DFT results

We ran DFT (r2SCAN) on VMn₄Ga [C2/m] and found that its Bader partial charge averaged over V sites is 0.54 e, its Bader partial charge averaged over Mn sites is 0.02 e and its Bader partial charge averaged over Ga sites is -0.60 e.

When TaPdTe2 [P21/c] is calculated with r2SCAN+rVV10, the layer exfoliation energy is 24.5 meV/Å^2, the exfoliation energy per atom is 81 meV per atom, the monolayer density of states at the Fermi level is 0.41 per eV per atom, the Φ_monolayer is 4.47 eV and the geometric thickness of one layer (without vdW radii) is 4.81 Å.

When Ca₂Sb₂O₂Se₃ [C2/m] is calculated with DFT (r2SCAN), the electron Fröhlich coupling constant is 1.43, the polaronic binding energy of a conduction electron is 34 meV, the polaron-renormalized electron effective mass is 0.43 mₑ, the Frohlich coupling strength for holes is 1.29, the polaron binding energy for holes is 30 meV and the polaron mass for holes is 0.35 mₑ.

When In3AsTe3 [Cm] is calculated with r2SCANh, the net magnetization is 0.00 Bohr magnetons per atom.

When Pd₃Ga₇ [Im3̄m] is calculated with DFT (r2SCAN), the ω_p is 5.13 eV, the rms Fermi velocity ⟨v_F²⟩^(1/2) is 9.24 ×10⁵ m/s and the ρλ is 17.8 ×10⁻¹⁶ Ω m².

When SrThAs₂ [Fd3̄m] (temperature: 300, grain: 50) is calculated with r2SCAN+rVV10, the c-axis lattice thermal conductivity at 300 K from the Boltzmann transport equation with r2SCAN is 6.65 W/m·K and the phonon thermal conductivity at 50 nm grain size normalized to the bulk value (r2SCAN with dispersion, 300 K) is 42 %.

We ran r2SCAN+rVV10 on Sr₃TeSe₂ [P3̄m1] (300 K) and found that its cutoff frequency for 50% of the phonon heat transport in 100 nm grains is 77 cm⁻¹ and its cutoff frequency for 90% of the phonon heat transport in 100 nm grains is 122 cm⁻¹.

When Cs₃IrF₆ [C2/m] is calculated with DFT (PBEsol) (remark: doubtful), the electron effective mass m* is 1.74 mₑ.

When C₁₄H₁₂CdN₄O₅S₂ [C2/c] is calculated with r2SCAN+rVV10, the shear modulus is 6.4 GPa, the E-modulus is 17.3 GPa, the Poisson coefficient is 0.34, the density is 1.91 g/cm³, the bulk modulus B is 15.6 GPa and the A^U is 4.4.

We ran DFT (LDA) on KNaCdTe₂ [I4̄m2] and found that its V/N is 30.6 A^3/atom.

When a vanadium-on-In antisite in orthorhombic indium vanadate (at the allowed chemical potentials that minimize its formation energy) is calculated with r2SCAN with HSE06 band edges, the charge-state +2 formation energy (E_F at the VB maximum) is -3.49 eV, the charge-state +1 formation energy (E_F at the VB maximum) is -2.21 eV and the charge-state -1 formation energy (E_F at the VB maximum) is 4.11 eV.

When Y2FeSn6 [Cmmm] is calculated with DFT (r2SCAN), the number of 4d electrons per yttrium atom in filled states is 2.2, the yttrium 4d band centre (filled states only, Fermi level at zero) is -2.22 eV, the number of 3d electrons per iron atom in filled states is 6.8, the iron 3d band centre (filled states only, Fermi level at zero) is -2.70 eV, the number of 5s electrons per tin atom in filled states is 1.4 and the tin 5s band centre (filled states only, Fermi level at zero) is -7.41 eV.

We ran hybrid DFT (HSE06) on the (001) facet of LaY(AsO₄)₂ [I4̄] (outermost layer 2 O, subsurface YAs, from the bulk band edges) and found that its CBM depth below vacuum is 2.61 eV.

When Zn₄STe₃ [R3m] is calculated with DFT (PBEsol), the wavenumber of the lowest-lying optical phonon at the Brillouin zone centre (negative if imaginary) is 34.58 cm⁻¹, the lattice thermal conductivity at 300 K, averaged over x, y and z is 7.060 W/m·K, the phonon thermal conductivity perpendicular to the c-axis at 300 K is 7.069 W/m·K, the c-axis component of the lattice thermal conductivity tensor at 300 K is 7.042 W/m·K and the directionally averaged lattice thermal conductivity at 300 K without isotope scattering is 7.251 W/m·K.

We ran r2SCAN+rVV10 on NaCl-type NaI(100) with a hexagonal Ru(0001) overlayer and found that its shortest nearest-neighbour distance across the interface is 2.86 Å and its potential step due to the interface dipole is 2.01 eV.

We ran DFT (r2SCAN) on CaHf₂Pd₃ [P4/mmm] and found that its volume-normalised absorption cross-section of a small spherical particle in water over 400–700 nm is 28 μm²/μm³ and its volume-normalised absorption cross-section of a small spherical particle in water over 700–1350 nm is 6.6 μm²/μm³.

We ran MACE-MPA-0 (machine-learned potential) on Y₂Cu₂Ga [Cmmm] and found that its wavenumber of the lowest-lying optical phonon at the Brillouin zone centre (negative if imaginary) is 86.80 cm⁻¹.

When Ni₂Cu₂Sn [I4mm] is calculated with MACE-MPA-0 (machine-learned potential) (remark: without LO-TO splitting), the highest phonon wavenumber at q = 0 (without LO–TO splitting) is 210 cm⁻¹.

We ran HSE06+SOC on electrons in In2Te2S [I41md] and found that its maximum S²σ/τ at 300 K for abs(S) ≥ 100 μV/K is 12 ×10¹⁰ W/(m K² s).

When LiAlSiGeO6 [P2] (-0.5% biaxial strain in the (010) plane) is calculated with LAK, the electron effective mass m* is 0.51 mₑ.

We ran r2SCAN+rVV10 with HSE06 band edges on t-HfO₂(101)/hexagonal MoS₂(0001) and found that its VBO (HfO₂ − MoS₂) is -2.39 eV and its CBO (HfO₂ − MoS₂) is 2.47 eV. Experiment gives the interface of HfO2 with MoS2 a conduction band offset of 1.52 eV (HfO2's edge is the higher, monolayer MoS2).

We ran DFT (r2SCAN) on Sc4Mg3Co [P4/mmm] (remark: the magnetic order is undecided) and found that its site magnetic moment (max.) is 1.43 μ_B, its magnetization is 0.06 T, its absolute value of the spin polarization at E_F is 32 % and its magnetic energy difference ΔE = E_other − E_FM (lowest-energy other order) is 3 meV per magnetic atom.

When tetragonal silicon disulfide [I4̄2d] is calculated with B3LYP, the static dielectric constant is 6.6.

We ran r2SCAN+SOC on holes in the valence band of BiN₂F₅ [Immm] (remark: The holes are so heavy that they may hop rather than move in bands, which the calculation assumes) and found that its maximum PF/τ at 300 K is 14 ×10¹⁰ W/(m K² s), its maximum PF/τ at 600 K is 11 ×10¹⁰ W/(m K² s) and its maximum PF/τ at 900 K is 9.8 ×10¹⁰ W/(m K² s).